Q: What does r2SCAN+rVV10 give for titanium(0001) with a zinc-blende boron nitride (110) overlayer (remark: this method missed its lab check)?
A: The optical dielectric constant of the film along the surface normal is 4.48.